## tetragonal TiRu₄Si₃ [I4₁/amd]
DFT-r2SCAN results
ΔE_f: -0.81 eV atom⁻¹

## hexagonal ordered W₀.₈Mo₀.₂C [P6̄m2]
DFT-r2SCAN results
ΔE_f: -0.23 eV atom⁻¹

## orthorhombic K₂VI₃F [Immm]
DFT-r2SCAN results
ΔE_f: -1.81 eV atom⁻¹

## rhombohedral Ca₂Pd₃As [R3̄m]
DFT-PBEsol results
ΔE_f: -0.79 eV atom⁻¹

## hexagonal GaB₄N₄ [P6̄m2]
r2SCAN+rVV10 results
ΔE_f: -1.18 eV atom⁻¹

## monoclinic Zr₄AsTe₅ [C2/m]
DFT-r2SCAN results
ΔE_f: -1.07 eV atom⁻¹

## trigonal Ba₃MnU₂S₉ [P3̄m1]
r2SCAN+rVV10 results
ΔE_f: -1.93 eV atom⁻¹

## rhombohedral CsYTe₃O₈ [R3̄]
r2SCANh results
ΔE_f: -1.81 eV atom⁻¹

## YFe2SiB [I4mm]
DFT-r2SCAN results
ΔE_f: -0.41 eV atom⁻¹

## tetragonal Au₄In₂SnSb [I4/mmm]
r2SCAN+D3(BJ)+SOC results
remark: doubtful: it includes the strain energy of another functional's geometry
ΔE_f: -0.12 eV atom⁻¹

## tetragonal ZnBeS₂ [P4̄m2]
DFT-HSE06 results
ΔE_f: -1.04 eV atom⁻¹

## triclinic AgInSn [P1]
DFT-r2SCAN results
ΔE_f: 0.06 eV atom⁻¹

## monoclinic K₂TlGaBr₄ [P2/m]
r2SCAN+rVV10 results
ΔE_f: -1.32 eV atom⁻¹

## tetragonal CsInTe₂ [I4̄m2]
DFT (LDA) results
ΔE_f: -0.69 eV atom⁻¹

## Ga3Cm(BO3)4 [R32]
DFT-r2SCAN results
ΔE_f: -2.56 eV atom⁻¹

## monoclinic YC₃N₅ [P2/m]
r2SCAN+rVV10 results
ΔE_f: -0.52 eV atom⁻¹

## triclinic Mg₂Ga₂Sn₃ [P1̄]
DFT-PBEsol results
ΔE_f: -0.04 eV atom⁻¹

## monoclinic Mo₂TaS₆ [C2/m]
SevenNet-l3i5 (machine-learned potential) results
remark: doubtful: it includes the strain energy of another functional's geometry
ΔE_f: -0.80 eV atom⁻¹

## TlSrLaBr6 [P-31c]
r2SCAN+rVV10 results
ΔE_f: -1.97 eV atom⁻¹

## TiMo3S5Te3 [P3m1]
r2SCAN+D3(BJ) results
ΔE_f: -0.82 eV atom⁻¹

## rhombohedral Sr₇CaPt₂O₁₂ [R32]
DFT-r2SCAN results
ΔE_f: -2.52 eV atom⁻¹

## trigonal AgNi₂Se₃ [P3̄m1]
DFT-r2SCAN results
ΔE_f: -0.28 eV atom⁻¹

## monoclinic CaCoO₃ [P2₁/m]
r2SCAN+U results
ΔE_f: -1.89 eV atom⁻¹

## cubic Sn₇Pb [P4̄3m]
PBEsol+D3(BJ) results
remark: doubtful: it includes the strain energy of another functional's geometry
ΔE_f: 0.07 eV atom⁻¹

## tetragonal CaPdGa₆ [P4/mmm]
MS-PBEl results
remark: doubtful: the cell isn't fully relaxed
ΔE_f: -0.46 eV atom⁻¹

## tetragonal La₂VIr₃Ge₄ [P4̄m2]
DFT-r2SCAN results
ΔE_f: -0.78 eV atom⁻¹

## SrTh2Se5 [P21/c]
r2SCAN+rVV10 results
ΔE_f: -2.15 eV atom⁻¹

## cubic Rb₂PbMgF₆ [Fm3̄m]
DFT-r2SCAN results
ΔE_f: -3.10 eV atom⁻¹

## rhombohedral Ag₇BiSe₆ [R3]
DFT-r2SCAN results
ΔE_f: -0.09 eV atom⁻¹

## rhombohedral RbNaIn₂Br₆ [R3]
r2SCAN+rVV10 results
ΔE_f: -1.27 eV atom⁻¹

## rhombohedral SrBi₂TiO₆ [R3]
SCAN results
ΔE_f: -2.26 eV atom⁻¹

## stannite-type Ag₂ZnGeS₄
DFT-r2SCAN results
ΔE_f: -0.47 eV atom⁻¹
measured: Ag2ZnGeS4 (phase not stated): formation enthalpy -449.2 kJ/mol (298.15 K, from equilibrium with GeS, GeS2 and ZnS, extrapolated from about 500 K, EMF of galvanic cells)